{"formula": "RhRuF₆", "sg": "P312, trigonal", "case": "Ru-99 Mossbauer data", "xc": "r²SCAN", "Ru IS vs. Ru metal [mm/s]": -0.73, "eQV_zz(Ru) [mm/s]": 1.42, "V_zz at the Ru nucleus [×10²¹ V/m²]": 18.4, "EFG asymmetry parameter η at the Ru site": 0.01}
{"formula": "MgRuSb", "sg": "P4/nmm, tetragonal", "case": "Ru-99 Mossbauer data", "xc": "r²SCAN", "Ru IS vs. Ru metal [mm/s]": -0.62, "eQV_zz(Ru) [mm/s]": 0.06, "V_zz at the Ru nucleus [×10²¹ V/m²]": 0.79, "EFG asymmetry parameter η at the Ru site": 0.00}
{"formula": "HfRuPtZn", "sg": "F4̄3m, cubic", "case": "Ru-99 Mossbauer data", "xc": "r²SCAN", "Ru IS vs. Ru metal [mm/s]": -0.52, "eQV_zz(Ru) [mm/s]": 0.00}
{"formula": "Mo₂RuPd", "sg": "I4/mmm, tetragonal", "case": "Ru-99 Mossbauer data", "xc": "r²SCAN", "Ru IS vs. Ru metal [mm/s]": 0.01, "eQV_zz(Ru) [mm/s]": 0.01, "V_zz at the Ru nucleus [×10²¹ V/m²]": 0.094, "EFG asymmetry parameter η at the Ru site": 0.00}
{"formula": "NbMnRuZn", "sg": "F4̄3m, cubic", "case": "Ru-99 Mossbauer data", "xc": "r²SCAN", "Ru IS vs. Ru metal [mm/s]": -0.15, "eQV_zz(Ru) [mm/s]": -0.09, "V_zz at the Ru nucleus [×10²¹ V/m²]": -1.10, "EFG asymmetry parameter η at the Ru site": 0.00}
{"formula": "Ni₃Ru₂Pt₄", "sg": "C2/m, monoclinic", "case": "Ru-99 Mossbauer data", "xc": "r²SCAN", "Ru IS vs. Ru metal [mm/s]": -0.28, "eQV_zz(Ru) [mm/s]": 0.13, "V_zz at the Ru nucleus [×10²¹ V/m²]": 1.66, "EFG asymmetry parameter η at the Ru site": 0.96}
{"formula": "ScNbRu2", "sg": "P4/mmm", "case": "99Ru Mössbauer spectrum", "xc": "r²SCAN", "Ru IS vs. Ru metal [mm/s]": -0.03, "eQV_zz(Ru) [mm/s]": 0.07, "V_zz at the Ru nucleus [×10²¹ V/m²]": 0.94, "EFG asymmetry parameter η at the Ru site": 0.16}
{"formula": "Ru2Zn2Ge", "sg": "P4/mbm", "case": "99Ru Mössbauer spectrum", "xc": "r²SCAN", "Ru IS vs. Ru metal [mm/s]": -0.51, "eQV_zz(Ru) [mm/s]": 0.29, "V_zz at the Ru nucleus [×10²¹ V/m²]": 3.75, "EFG asymmetry parameter η at the Ru site": 0.24}
{"formula": "Sc3Ru3Ge2P", "sg": "P-62m", "case": "99Ru Mössbauer spectrum", "xc": "r²SCAN", "Ru IS vs. Ru metal [mm/s]": -0.40, "eQV_zz(Ru) [mm/s]": 0.55, "V_zz at the Ru nucleus [×10²¹ V/m²]": 7.16, "EFG asymmetry parameter η at the Ru site": 0.46}
{"formula": "NbRu₄Sn₃", "sg": "I4/mmm, tetragonal", "case": "Ru-99 Mossbauer data", "xc": "r²SCAN", "Ru IS vs. Ru metal [mm/s]": -0.62, "eQV_zz(Ru) [mm/s]": 0.13, "V_zz at the Ru nucleus [×10²¹ V/m²]": 1.66, "EFG asymmetry parameter η at the Ru site": 0.14}
{"formula": "Ti3Ru", "sg": "Immm", "case": "99Ru Mössbauer spectrum", "xc": "r²SCAN", "Ru IS vs. Ru metal [mm/s]": 0.15, "eQV_zz(Ru) [mm/s]": 0.36, "V_zz at the Ru nucleus [×10²¹ V/m²]": 4.63, "EFG asymmetry parameter η at the Ru site": 0.76}
{"formula": "Zr₆RuPd", "sg": "I4/mmm, tetragonal", "case": "Ru-99 Mossbauer data", "xc": "r²SCAN", "Ru IS vs. Ru metal [mm/s]": 0.12, "eQV_zz(Ru) [mm/s]": -0.54, "V_zz at the Ru nucleus [×10²¹ V/m²]": -6.95, "EFG asymmetry parameter η at the Ru site": 0.00}